Calculated properties

We ran r2SCAN+rVV10 and r2SCAN on Sr<sub>5</sub>SnS<sub>6</sub> (#12) and found that its mean longitudinal polar phonon is 28 meV.
We ran r2SCAN+rVV10 and r2SCAN on BiGaS<sub>3</sub> (#40) and found that its mean longitudinal polar phonon is 30 meV.
We ran r2SCAN+rVV10 and r2SCAN on ordered Mg<sub>0.5</sub>Cd<sub>0.5</sub>Te (#156) and found that its mean longitudinal polar phonon is 26 meV.
When CaAg2GeS4 (I222) is calculated with r²SCAN, the mean longitudinal polar phonon is 24 meV.
We ran r2SCAN+rVV10 and r2SCAN on ordered Ba<sub>1.5</sub>Sr<sub>1.5</sub>BiN (#194) and found that its mean longitudinal polar phonon is 26 meV.
When IrF3 (R-3c) is calculated with r²SCAN, the mean longitudinal polar phonon is 73 meV.
When 3R-tungsten(IV) selenide (#160) is calculated with r2SCAN+rVV10 and r2SCAN, the mean longitudinal polar phonon is 32 meV.
When Cu<sub>2</sub>SiSe<sub>3</sub> (#36) is calculated with r²SCAN, the mean longitudinal polar phonon is 36 meV.
When CuGeIrS<sub>4</sub> (#74) is calculated with r²SCAN, the mean longitudinal polar phonon is 26 meV.
When BaAgInTe<sub>3</sub> (#11) is calculated with r2SCAN+rVV10 and r2SCAN, the mean longitudinal polar phonon is 16 meV.
We ran r²SCAN on Sc<sub>2</sub>WO<sub>6</sub> (#136) and found that its mean longitudinal polar phonon is 86 meV.
We ran r²SCAN on n = 2 Ruddlesden–Popper Sr<sub>3</sub>Ti<sub>2</sub>O<sub>7</sub> and found that its mean longitudinal polar phonon is 79 meV.
We ran r2SCAN+rVV10 and r2SCAN on La<sub>2</sub>TeS<sub>2</sub> (#164) and found that its mean longitudinal polar phonon is 29 meV.
When BaAg<sub>2</sub>SnSe<sub>3</sub>S (#1) is calculated with r2SCAN+rVV10 and r2SCAN, the mean longitudinal polar phonon is 17 meV.
We ran r2SCAN+rVV10 and r2SCAN on Sr<sub>5</sub>N<sub>2</sub>Se<sub>2</sub> (#12) and found that its mean longitudinal polar phonon is 34 meV.
We ran r2SCAN+rVV10 and r2SCAN on SnGe7Te8 (R3m) and found that its mean longitudinal polar phonon is 18 meV.
When Li<sub>2</sub>In<sub>2</sub>GeS<sub>6</sub> (#9) is calculated with r²SCAN, the mean longitudinal polar phonon is 34 meV.
We ran r²SCAN on BaAlH<sub>5</sub> (#33) and found that its mean longitudinal polar phonon is 81 meV.